Calculated properties

GaLaTe₂ (P2₁/m, No. 11), (011) face / r2SCAN+rVV10 (remark: about 1.2 eV more on a face of like energy) / surface electron affinity (semilocal DFT): 3.38 eV / surface ionization energy (IE) calculated with a semilocal XC functional: 4.57 eV
K₂N₄NiO₁₂ (Cc, No. 9), (20-1) face / r2SCAN+rVV10 (remark: from the mean of two faces 0.8 eV apart) / surface electron affinity (semilocal DFT): 3.92 eV / surface ionization energy (IE) calculated with a semilocal XC functional: 7.06 eV